First-principles data

Q: What does HSE12s give for SrMgBeN$_{2}$ [I4mm, no. 107]?
A: The cell volume is 144.3 Å³ and the number of atoms in the cell is 10.

Task: estimate the B1WC result for SiC [P4$_{2}$/mnm, no. 136].
Answer: volume of the conventional unit cell 85.22 Å³, number of formula units Z 4 and volume per atom 10.65 Å³

Q: What does r2SCAN give for CsAuO2 [Cmcm]?
A: The unit cell volume (Z = 4) is 395.2 Å³.

Task: estimate the PBEsol result for Rh$_{2}$Sn$_{3}$Pb [Fmm2, no. 42].
Answer: volume of the conventional unit cell 478.2 Å³ and number of formula units Z 4

Q: What does r2SCAN give for LiErO2 [P21/c]?
A: The cell volume is 199.4 Å³ and the number of formula units Z is 4.

Q: What does r2SCAN give for ZrTi$_{2}$O [Cmmm, no. 65]?
A: The unit cell volume is 118.4 Å³ and the number of formula units Z is 2.

Task: estimate the r2SCAN result for AsNO [Cc, no. 9].
Answer: unit cell volume 179.6 Å³ and number of atoms in the cell 12

Q: What does PBEsol give for CuVO$_{3}$ [Im$\bar{3}$, no. 204]?
A: The cell volume V (Z = 8) is 371.5 Å³.

Task: estimate the PBEsol result for In$_{2}$Al$_{2}$PAs$_{3}$ [P3m1, no. 156].
Answer: cell volume (8 atoms) 197.8 Å³

Q: What does r2SCAN give for MgAlB4 [P6/mmm]?
A: The volume of the unit cell (6 atoms) is 53.41 Å³.

Q: What does MACE-MPA-0 (machine-learned potential) give for TaVCN [Cm, no. 8]?
A: The volume of the conventional unit cell is 163.1 Å³, the number of formula units Z is 4 and the volume per atom is 10.19 Å³.

Q: What does PET-OMat-S (machine-learned potential) give for YSc$_{5}$N$_{4}$ [C2/m, no. 12]?
A: The volume of the unit cell (20 atoms) is 299.8 Å³.

Task: estimate the r2SCAN result for RhSn$_{2}$ [I4/mcm, no. 140].
Answer: unit cell volume (12 atoms) 236.4 Å³

Task: estimate the MACE-MPA-0 (machine-learned potential) result for MoFe$_{3}$B$_{4}$ [Cm, no. 8].
Answer: unit cell volume (Z = 4) 274.6 Å³

Task: estimate the PET-MAD-S 1.6+D3(BJ) (machine-learned potential) result for CsAgF$_{2}$ [R$\bar{3}$m, no. 166].
Answer: cell volume (hexagonal axes, Z = 3) 346.3 Å³

Task: estimate the HSE06 result for Cu$_{3}$AgCl$_{4}$ [I$\bar{4}$2m, no. 121].
Answer: conventional cell volume (16 atoms) 349.7 Å³